Simulation summary

Crystal  Space group  Functional  Remark  Net moment per formula unit [μB]
Ta₂Pt₂GaAl  P4̄m2  r2SCAN  -  0.00
HfRh₃B  Pm3̄m  r2SCAN  -  0.00
FeSi3  C2/c  r2SCAN  the magnetic order is undecided  0.14
Fe₄S₅  Cmcm  PBEsol  another spin order may be lower  4.86
TiVTc₂  Fm3̄m  r2SCAN  -  0.00
ScClF₂  Pmmn  HSE06+D3  -  0.00
Sc₇B₈O₃  P3̄m1  r2SCAN  -  0.00
Mg₂Be₂TeSe₃  C2  HSE06  -  0.00
CoPtCu₃Al₃  P4mm  r2SCAN  another spin order may be lower  0.71
orthorhombic LaBO₃  -  r2SCAN+rVV10  -  0.00
K₄CdSbP  R3m  r2SCAN  -  0.00
Y₂Mn₃FeGe₄  C222  v2-sregTM  another spin order may be lower  7.52
MnCrO3(OH)  Pm  r2SCAN+U  -  0.00
La₃Au₃Sb₄  I4̄3d  PBEsol  -  0.00
KY₃S₅  Cmcm  r2SCAN+rVV10  -  0.00
MgTiW₃N₆  P1  r2SCAN  -  0.00
CrOCl  Pmmn  HSE06+D3  -  3.0
thiospinel CuTi₂S₄  Fd3̄m  r2SCAN  -  0.75
C15 PuFe₂  -  r2SCAN  -  1.05
BaNiTiSeS₂  Cmcm  r2SCAN  -  0.10
Fe₉Si₁₂B₃O₄₀NH₈  P1  r2SCAN+U+rVV10  the magnetic order is undecided  36.00
KBa2AlTe4  I-42m  r2SCAN+rVV10  -  0.00
TiRh₂  Pnma  r2SCAN  -  0.00
LaHfN₂  R3̄m  r2SCAN  -  0.00